formula, space group, functional, result
FrReBr6 (francium rhenium bromide), No. 15, r²SCAN+rVV10, francium electric field gradient (V_zz) -3.77 ×10²¹ V/m²; asymmetry parameter η of the Fr EFG tensor 0.01; rhenium electric field gradient (V_zz) 8.63 ×10²¹ V/m²; asymmetry parameter η of the Re EFG tensor 0.51; Re quadrupolar coupling magnitude 405 MHz; maximum rhenium nuclear quadrupole resonance (NQR) frequency 116 MHz
HfMn12, C2, r2SCAN, hafnium electric field gradient (V_zz) 3.88 ×10²¹ V/m²; asymmetry parameter η of the Hf EFG tensor 0.85; Hf quadrupolar coupling magnitude 316 MHz; maximum hafnium nuclear quadrupole resonance (NQR) frequency 62.5 MHz
Mg2Au5Zn, Pbam, r2SCAN, magnesium electric field gradient (V_zz) 0.23 ×10²¹ V/m²; asymmetry parameter η of the Mg EFG tensor 0.53; Mg quadrupolar coupling magnitude 1.12 MHz; maximum magnesium nuclear quadrupole resonance (NQR) frequency 0.319 MHz; zinc electric field gradient (V_zz) 2.58 ×10²¹ V/m²; asymmetry parameter η of the Zn EFG tensor 0.66
Ba2BiFeSe5 (barium bismuth iron selenide), No. 62, r²SCAN+rVV10, barium electric field gradient (V_zz) -1.93 ×10²¹ V/m²; asymmetry parameter η of the Ba EFG tensor 0.80; Ba quadrupolar coupling magnitude 11.0 MHz; maximum barium nuclear quadrupole resonance (NQR) frequency 6.07 MHz; bismuth electric field gradient (V_zz) -34.9 ×10²¹ V/m²; asymmetry parameter η of the Bi EFG tensor 0.15
Au3Ga2Bi2, C2/m, r2SCAN, gallium electric field gradient (V_zz) -7.97 ×10²¹ V/m²; asymmetry parameter η of the Ga EFG tensor 0.35; Ga quadrupolar coupling magnitude 33.0 MHz; maximum gallium nuclear quadrupole resonance (NQR) frequency 16.8 MHz; bismuth electric field gradient (V_zz) 22.4 ×10²¹ V/m²; asymmetry parameter η of the Bi EFG tensor 0.62
TlAgCd2F8, Pmmm, r2SCAN, thallium electric field gradient (V_zz) 15.3 ×10²¹ V/m²; asymmetry parameter η of the Tl EFG tensor 0.16; silver electric field gradient (V_zz) -2.24 ×10²¹ V/m²; asymmetry parameter η of the Ag EFG tensor 0.55; cadmium electric field gradient (V_zz) -2.97 ×10²¹ V/m²; asymmetry parameter η of the Cd EFG tensor 0.71
intermetallic Ir2Zn3Ga, No. 15, r2SCAN, gallium electric field gradient (V_zz) 15.5 ×10²¹ V/m²; asymmetry parameter η of the Ga EFG tensor 0.98; Ga quadrupolar coupling magnitude 64.0 MHz; maximum gallium nuclear quadrupole resonance (NQR) frequency 36.7 MHz
intermetallic Sc6MnNi5, No. 51, r2SCAN, manganese electric field gradient (V_zz) -0.86 ×10²¹ V/m²; asymmetry parameter η of the Mn EFG tensor 0.41; Mn quadrupolar coupling magnitude 6.90 MHz; maximum manganese nuclear quadrupole resonance (NQR) frequency 2.01 MHz
Gd3Cu3Sb4 (gadolinium copper antimonide), No. 220, r2SCAN, gadolinium electric field gradient (V_zz) 6.71 ×10²¹ V/m²; asymmetry parameter η of the Gd EFG tensor 0.01; Gd quadrupolar coupling magnitude 206 MHz; maximum gadolinium nuclear quadrupole resonance (NQR) frequency 103 MHz; copper electric field gradient (V_zz) 0.147 ×10²¹ V/m²; asymmetry parameter η of the Cu EFG tensor 0.25
TaFe2, P63/mmc, r2SCAN, tantalum electric field gradient (V_zz) -0.26 ×10²¹ V/m²; asymmetry parameter η of the Ta EFG tensor 0.00; Ta quadrupolar coupling magnitude 19.9 MHz; maximum tantalum nuclear quadrupole resonance (NQR) frequency 4.27 MHz
intermetallic CaIr2Ga9, No. 191, r2SCAN, calcium electric field gradient (V_zz) -0.48 ×10²¹ V/m²; asymmetry parameter η of the Ca EFG tensor 0.00; Ca quadrupolar coupling magnitude 0.473 MHz; maximum calcium nuclear quadrupole resonance (NQR) frequency 0.101 MHz
intermetallic Ca5Sn2, No. 72, r2SCAN, tin electric field gradient (V_zz) -3.75 ×10²¹ V/m²; asymmetry parameter η of the Sn EFG tensor 0.43